Simulation summary

BaCaZrSnO6 (F-43m) / r2SCAN meta-GGA / per-atom electron population of the occupied Sn(5p) states 0.9 / tin 5p band centre (filled states only, valence band top at zero) -3.75 eV / per-atom electron population of the occupied O(2p) states 5.1 / oxygen 2p band centre (filled states only, valence band top at zero) -1.81 eV
Ag9GaAl2 (#123) / r2SCAN meta-GGA / per-atom electron population of the occupied Al(3p) states 2.6 / centroid of the occupied Al 3p PDOS (EF = 0) -3.53 eV
Ru2PdGa4 (I4/mmm) / r2SCAN meta-GGA / per-atom electron population of the occupied Ga(4p) states 2.0 / centroid of the occupied Ga 4p PDOS (EF = 0) -4.29 eV
Zr2Ga (#194) / r2SCAN meta-GGA / per-atom electron population of the occupied Zr(4d) states 3.1 / centroid of the occupied Zr 4d PDOS (EF = 0) -1.42 eV / per-atom electron population of the occupied Ga(4s) states 1.1 / centroid of the occupied Ga 4s PDOS (EF = 0) -6.55 eV / per-atom electron population of the occupied Ga(4p) states 2.4 / centroid of the occupied Ga 4p PDOS (EF = 0) -2.09 eV
SnV2(PO4)3 (C2) / r2SCAN+U / per-atom electron population of the occupied Sn(5s) states 1.8 / tin 5s band centre (filled states only, valence band top at zero) -4.26 eV / per-atom electron population of the occupied Sn(5p) states 0.9 / tin 5p band centre (filled states only, valence band top at zero) -4.43 eV / per-atom electron population of the occupied V(3d) states 3.0 / vanadium 3d band centre (filled states only, valence band top at zero) -3.29 eV
Cs2NaGaP2 (#72) / r2SCAN+rVV10 / per-atom electron population of the occupied Cs(5p) states 5.9 / cesium 5p band centre (filled states only, valence band top at zero) -9.51 eV / per-atom electron population of the occupied Ga(4s) states 1.0 / gallium 4s band centre (filled states only, valence band top at zero) -6.35 eV / per-atom electron population of the occupied Ga(4p) states 1.9 / per-atom electron population of the occupied P(3p) states 4.3
Zr2FeGe2 (#127) / r2SCAN meta-GGA / per-atom electron population of the occupied Ge(4p) states 3.0 / centroid of the occupied Ge 4p PDOS (EF = 0) -3.48 eV
Y5Ge2B8 (#127) / r2SCAN meta-GGA / per-atom electron population of the occupied B(2p) states 2.4 / centroid of the occupied B 2p PDOS (EF = 0) -4.70 eV
Yb4Mn2Sn5 (#12) / r2SCAN meta-GGA / per-atom electron population of the occupied Yb(5d) states 1.8 / centroid of the occupied Yb 5d PDOS (EF = 0) -3.29 eV / per-atom electron population of the occupied Yb(4f) states 13.8 / centroid of the occupied Yb 4f PDOS (EF = 0) -0.29 eV / per-atom electron population of the occupied Mn(3d) states 5.5 / centroid of the occupied Mn 3d PDOS (EF = 0) -3.52 eV
ordered ScPtSb0.5As0.5 (#6) / r2SCAN meta-GGA / per-atom electron population of the occupied Sb(5p) states 3.7 / antimony 5p band centre (filled states only, valence band top at zero) -3.92 eV / per-atom electron population of the occupied As(4s) states 1.7 / arsenic 4s band centre (filled states only, valence band top at zero) -11.83 eV / per-atom electron population of the occupied As(4p) states 3.9 / arsenic 4p band centre (filled states only, valence band top at zero) -3.93 eV
Zr4O5N2 (I4cm) / r2SCAN meta-GGA / per-atom electron population of the occupied Zr(4d) states 1.8 / zirconium 4d band centre (filled states only, valence band top at zero) -3.54 eV / per-atom electron population of the occupied O(2p) states 4.9 / oxygen 2p band centre (filled states only, valence band top at zero) -3.35 eV / per-atom electron population of the occupied N(2p) states 4.2 / nitrogen 2p band centre (filled states only, valence band top at zero) -1.68 eV
Bi2O2S (#15) / r2SCAN meta-GGA / per-atom electron population of the occupied S(3p) states 4.8 / sulfur 3p band centre (filled states only, valence band top at zero) -1.65 eV
Lu7YO12 (#24) / r2SCAN meta-GGA / per-atom electron population of the occupied O(2p) states 4.9 / oxygen 2p band centre (filled states only, valence band top at zero) -2.02 eV
AlP2O6F (#15) / r2SCAN meta-GGA / per-atom electron population of the occupied Al(3p) states 0.7 / aluminum 3p band centre (filled states only, valence band top at zero) -5.01 eV / per-atom electron population of the occupied P(3p) states 1.1 / phosphorus 3p band centre (filled states only, valence band top at zero) -6.08 eV / per-atom electron population of the occupied O(2p) states 5.0 / oxygen 2p band centre (filled states only, valence band top at zero) -3.37 eV
Ca2TaPt3Ge4 (#115) / r2SCAN meta-GGA / per-atom electron population of the occupied Ta(5d) states 4.1 / centroid of the occupied Ta 5d PDOS (EF = 0) -2.36 eV / per-atom electron population of the occupied Pt(5d) states 9.0 / centroid of the occupied Pt 5d PDOS (EF = 0) -3.93 eV / per-atom electron population of the occupied Ge(4s) states 1.5 / centroid of the occupied Ge 4s PDOS (EF = 0) -9.04 eV
Rb3Os2Br9 (#194) / r2SCAN+rVV10 / per-atom electron population of the occupied Rb(4p) states 6.0 / rubidium 4p band centre (filled states only, valence band top at zero) -10.68 eV / per-atom electron population of the occupied Os(5d) states 6.6 / osmium 5d band centre (filled states only, valence band top at zero) -2.51 eV / per-atom electron population of the occupied Br(4p) states 5.4 / bromine 4p band centre (filled states only, valence band top at zero) -3.18 eV